First-principles data

When the interface of PbTiO₃ with Sr₀.₅Pb₀.₅TiO₃ (substrate: SrTiO₃(001)) is calculated with a dielectric-dependent hybrid+SOC (remark: this method failed a lab check: barrier for electrons), the conduction band offset ΔEc (positive if lower in the first layer) is 0.074 eV.
When the interface of InGaAs (In fraction 0.125) with Ge (substrate: Ge(110)) is calculated with HSE06+SOC (remark: this method failed a lab check: barrier for electrons), the conduction band offset ΔEc (positive if lower in the first layer) is 0.104 eV.